Calculated properties

At the r2SCAN meta-GGA level, Zr9S2 (I4_1/amd) (at 300 K) shows a phonon frequency below which 50% of the heat is carried for a grain size of 100 nm of 58 1/cm and a phonon frequency below which 90% of the heat is carried for a grain size of 100 nm of 135 1/cm.

According to r²SCAN+rVV10, BiAlO3 (R-3) (at 600 K) has a phonon frequency below which 50% of the heat is carried for a grain size of 100 nm of 64 1/cm and a phonon frequency below which 90% of the heat is carried for a grain size of 100 nm of 337 1/cm.

According to r²SCAN+rVV10, NiMnTeS (R3m) (at 300 K) has a phonon frequency below which 50% of the heat is carried for a grain size of 100 nm of 41 1/cm and a phonon frequency below which 90% of the heat is carried for a grain size of 100 nm of 92 1/cm.

At the r2SCAN meta-GGA level, LiLa4AuO8 (Cmmm) (at 300 K) shows a phonon frequency below which 50% of the heat is carried for a grain size of 100 nm of 80 1/cm and a phonon frequency below which 90% of the heat is carried for a grain size of 100 nm of 350 1/cm.

According to r2SCAN meta-GGA, Ti2Ni2AlSb (I-42d) (at 600 K) has a phonon frequency below which 50% of the heat is carried for a grain size of 100 nm of 87 1/cm and a phonon frequency below which 90% of the heat is carried for a grain size of 100 nm of 201 1/cm.

According to r²SCAN+U, DyCrO3 (dysprosium chromite) (Pnma) (at 600 K) has a phonon frequency below which 50% of the heat is carried for a grain size of 100 nm of 73 1/cm and a phonon frequency below which 90% of the heat is carried for a grain size of 100 nm of 300 1/cm.

At the r²SCAN+rVV10 level, Ba4BiSbO (I4mm) (at 300 K) shows a phonon frequency below which 50% of the heat is carried for a grain size of 100 nm of 41 1/cm and a phonon frequency below which 90% of the heat is carried for a grain size of 100 nm of 131 1/cm.

At the r²SCAN+U level, FeOF (iron oxyfluoride) (Pnma) (at 600 K) shows a phonon frequency below which 50% of the heat is carried for a grain size of 100 nm of 98 1/cm and a phonon frequency below which 90% of the heat is carried for a grain size of 100 nm of 398 1/cm.